DFT results

N12 predicts that monoclinic In4As2NP (space group Cm, no. 8) has a highest Γ-point phonon frequency of the simulation cell of 447.7 1/cm and a mixing energy relative to In4N3P and In4As3P in the Cm structure of 86.29 meV/atom. r2SCAN+D3(BJ)-ATM predicts that AlO (space group Imm2) has a highest Γ-point phonon frequency of the simulation cell of 738.1 1/cm.